Computed values

Ce2Ti2O5S2 (I4/mmm)
functional: HSE06
calculated minimum direct band gap: 0.81 eV

monoclinic HgIrCl6 (C2)
functional: HSE06
calculated minimum direct band gap: 0.76 eV

CuSbTeSe (P63mc)
functional: HSE06
calculated minimum direct band gap: 1.25 eV
calculated band-gap energy (incl. SOC): 0.82 eV
crystallographic density Dx: 6.21 g/cm³
ΔE vs. competing phases: 37 meV per atom

hexagonal Sr2CuAgAs2 (P-6m2)
functional: HSE06
calculated minimum direct band gap: 0.58 eV
calculated band-gap energy (incl. SOC): 0.52 eV
calculated min. direct gap (incl. SOC): 0.52 eV